CdSO4·H2O (space group P21/c), interstitial Li; r2SCAN with HSE06 band edges (remark: further charges may be stable); ZPL energy for hole capture by the 0 charge state 4.47 eV; structural relaxation energy after a defect of charge 0 captures a hole 1.90 eV; ⟨ħω⟩ (h⁺ capture, initial q = 0) 61 meV; classical barrier for nonradiative hole capture in charge state 0 0.87 eV; luminescence peak if a centre of charge 0 captures a hole radiatively 2.57 eV; luminescence band width at room temperature for capture of a hole by the defect with charge 0 0.88 eV